Calculated properties

AgPt<sub>2</sub>S<sub>4</sub> (space group No. 10) was studied in HSE06 with spin–orbit coupling, where its intrinsic electrical conductivity divided by the relaxation time at 600 K equals 0.00012 ×10¹⁸ per Ω m s and its intrinsic electrical conductivity divided by the relaxation time at 900 K equals 0.0082 ×10¹⁸ per Ω m s. SrCrCuAs<sub>2</sub> (space group No. 119) was studied in r2SCAN meta-GGA, where its worst-axis resistivity scaling figure of merit ρ<sub>0</sub> × λ equals 41.4 ×10⁻¹⁶ Ω m² and its spin polarization P of the electric current equals 100 %. Within PET-OMat-S (machine-learned potential), Cu2HgPbS4 (space group I-42m) (+2% biaxial strain in the (001) plane, other dimensions held) (remark: without LO-TO splitting) is found to have a highest optical phonon frequency at Γ of 261 cm-1. Within r2SCAN meta-GGA, cubic Laves phase HoAl<sub>2</sub> is found to have a λ of 0.43, a share of the total EPC constant due to the three lowest-frequency phonon branches of 24 %, a critical temperature for superconductivity with the 4f electrons treated as nonmagnetic of 0.63 K, an anisotropic superconducting T<sub>c</sub> neglecting 4f magnetic moments of 0.70 K, a McMillan superconducting critical temperature in the absence of 4f moments of 0.74 K and an Allen–Dynes T<sub>c</sub> neglecting 4f magnetic moments of 0.75 K.